Calculated properties

formula  theory  remark  effective gate work function φm,eff [eV]
Mg deposited on a-HfSiO4  r2SCAN  a learned potential made the glass; this method failed a lab check: effective work function on HfO₂  3.62
crystalline HfC deposited on a-HfO2, interfacial oxygen 7 nm⁻²  r2SCAN  a learned potential made the glass; this method failed its lab check  3.705